Calculated properties

Pt2RhO6 (Pnnm) by DFT (r2SCAN) => ρ 10.24 g/cc, decomposition energy ΔEd (compound minus competing phases) 12 meV atom⁻¹, E_coh 4.48 eV/atom, DOS(EF) 0.29 per eV per atom
GdIrP (I41md) by DFT (r2SCAN) => ρ 11.09 g/cc, E_coh 6.14 eV/atom, DOS(EF) 0.47 per eV per atom
β-NaFeO2-type lithium thioindate by r2SCAN+rVV10 => ρ 3.43 g/cc, decomposition energy ΔEd (compound minus competing phases) -47 meV atom⁻¹, E_coh 3.73 eV/atom; vs measured: density = 3.54 g/cm³ (orthorhombic)
CsNd2CuSe4 (No. 63) by DFT (r2SCAN) => ρ 5.68 g/cc, decomposition energy ΔEd (compound minus competing phases) -19 meV atom⁻¹
half-Heusler LiAlSi by DFT-PBE => ρ 1.97 g/cc, E_coh 3.42 eV/atom
CaSn2P2 (R-3m) by r2SCAN+rVV10 => ρ 4.65 g/cc, decomposition energy ΔEd (compound minus competing phases) -33 meV atom⁻¹, E_coh 3.86 eV/atom, DOS(EF) 0.08 per eV per atom
CaPb2WO6 (No. 7) by DFT (r2SCAN) => ρ 8.27 g/cc, decomposition energy ΔEd (compound minus competing phases) 31 meV atom⁻¹, E_coh 5.47 eV/atom
CeMg6Zn3 (No. 191) by DFT (r2SCAN) => ρ 3.76 g/cc, decomposition energy ΔEd (compound minus competing phases) 140 meV atom⁻¹, E_coh 1.88 eV/atom, DOS(EF) 0.50 per eV per atom
Pb2OS (No. 11) by r2SCAN+rVV10 => ρ 8.38 g/cc, decomposition energy ΔEd (compound minus competing phases) 71 meV atom⁻¹, E_coh 3.93 eV/atom
Na3Fe4O7 (No. 1) by r2SCAN+U => ρ 3.61 g/cc, decomposition energy ΔEd (compound minus competing phases) 45 meV atom⁻¹
Be3ScN3 (No. 194) by DFT (r2SCAN) => ρ 3.33 g/cc, decomposition energy ΔEd (compound minus competing phases) 87 meV atom⁻¹, E_coh 5.66 eV/atom
LiVN2 (I-42d) by r2SCAN+rVV10 => ρ 3.21 g/cc, decomposition energy ΔEd (compound minus competing phases) 41 meV atom⁻¹, E_coh 5.06 eV/atom
NaMn3Ti4O12 (No. 204) by DFT (r2SCAN) => ρ 4.60 g/cc, decomposition energy ΔEd (compound minus competing phases) 30 meV atom⁻¹, E_coh 5.98 eV/atom, DOS(EF) 0.30 per eV per atom
Tm2AuSi3 (No. 44) by DFT (r2SCAN) => ρ 8.97 g/cc, decomposition energy ΔEd (compound minus competing phases) 13 meV atom⁻¹, DOS(EF) 0.27 per eV per atom
Na2MoF6 (No. 12) by r2SCAN+U => ρ 2.48 g/cc, decomposition energy ΔEd (compound minus competing phases) 51 meV atom⁻¹
LaMnON (R-3m) by DFT (r2SCAN) => ρ 6.20 g/cc, E_coh 5.61 eV/atom